At the r2SCAN meta-GGA level, a randomly substituted solid solution of Ni$_{0.067}$B$_{0.933}$As [F-43m] shows a volume of 14.0 Å³/atom.